YLuN₂ in P4/mmm; DFT-PBE; unit-cell volume 56.11 Å³; number of atoms in the cell 4